CdHgZn2Se4 (Cm) by HSE06 => mean distance from Se to its 4 nearest neighbours 2.571 Å